Task: estimate the r²SCAN+D3(BJ) result for O11Sc2Si4 [P-1] (uniaxially strained by +0.8% along [100]).
Answer: total energy per atom referenced to zero strain 0.320 meV/atom and uniaxial stress (tension positive) 1.084 GPa

Q: What does PET-OMAD-S+D3(BJ) (machine-learned potential) give for In2N5Sc2Y [R-3m] ((0001) plane strained biaxially by -2.25%)?
A: The total energy per atom referenced to zero strain is 16.56 meV/atom and the average in-plane stress (tensile positive) is -10.20 GPa.

Q: What does CHGNet 0.3.0 (machine-learned potential) give for chalcopyrite CuGaS2 [I-42d] (-3% uniaxial strain along [110])?
A: The total energy per atom referenced to zero strain is 1.691 meV/atom and the uniaxial stress (tension positive) is -0.958 GPa.

Task: estimate the MACE-MPA-0 (machine-learned potential) result for NpRh2Ge2 [I4/mmm] (+1.5% uniaxial strain along [001]).
Answer: total energy per atom referenced to zero strain 1.608 meV/atom and uniaxial stress (tension positive) 1.915 GPa

Task: estimate the MACE-MPA-0 (machine-learned potential) result for Fe3Ir [P63/mmc] (-1.5% biaxial strain in the (0001) plane).
Answer: total energy per atom referenced to zero strain 3.636 meV/atom and average in-plane stress (tensile positive) -3.470 GPa

Task: estimate the DFT (r2SCAN) result for Ge3Si2Sn3 [Cm] (+1.5% equibiaxial strain in (001), other strain components zero).
Answer: total energy per atom referenced to zero strain 4.890 meV/atom and average in-plane stress (tensile positive) 2.071 GPa

Task: estimate the PET-OMAD-S (machine-learned potential) result for B2 CoGa [Pm-3m] (+1% uniaxial strain along [001]).
Answer: total energy per atom referenced to zero strain 0.221 meV/atom and uniaxial stress (tension positive) 0.499 GPa

Q: What does PET-OMAD-S+D3(BJ) (machine-learned potential) give for BeHgS4Zn2 [R3m] (uniaxially strained by -1.5% along [1-100])?
A: The total energy per atom referenced to zero strain is 0.995 meV/atom and the uniaxial stress (tension positive) is -1.126 GPa.

Task: estimate the MACE-MPA-0 (machine-learned potential) result for AgLa5S8 [I-4] ((100) plane strained biaxially by -0.8%).
Answer: total energy per atom referenced to zero strain 1.183 meV/atom and average in-plane stress (tensile positive) -1.029 GPa

Q: What does PET-MAD-S 1.6 (machine-learned potential) give for Si7Sn [P-4m2] ((001) plane strained biaxially by +1.2%)?
A: The total energy per atom referenced to zero strain is 2.561 meV/atom and the average in-plane stress (tensile positive) is 1.552 GPa.

Task: estimate the SOGGA11 result for Ag2LiS4Sb [I-4] (uniaxially strained by -0.5% along [110]).
Answer: total energy per atom referenced to zero strain 0.148 meV/atom and uniaxial stress (tension positive) -0.199 GPa

Task: estimate the DFT (r2SCAN) result for Cd5S3SeTe2Zn [Cm] ((010) plane strained biaxially by -1%).
Answer: total energy per atom referenced to zero strain 1.320 meV/atom and average in-plane stress (tensile positive) -0.752 GPa

Task: estimate the optPBE-vdW result for Se2Te [R-3m] (uniaxially strained by +0.5% along [1-100]).
Answer: total energy per atom referenced to zero strain 0.119 meV/atom and uniaxial stress (tension positive) 0.292 GPa

Task: estimate the DFT (r2SCAN) result for wurtzite OZn (-3% equibiaxial strain in (10-10), other strain components zero).
Answer: total energy per atom referenced to zero strain 22.96 meV/atom and average in-plane stress (tensile positive) -10.98 GPa

Q: What does MACE-MPA-0 (machine-learned potential) give for GeO4Si [Cmmm] ((010) plane strained biaxially by -0.8%)?
A: The total energy per atom referenced to zero strain is 2.668 meV/atom and the average in-plane stress (tensile positive) is -6.128 GPa.

Task: estimate the DFT (r2SCAN) result for a two-dimensional crystal of Se6Sn2Ti (in-plane strain: +1%, biaxial).
Answer: total energy per atom referenced to zero strain 1.885 meV/atom and average in-plane stress σ_2D (+ tensile, − compressive) 0.785 N/m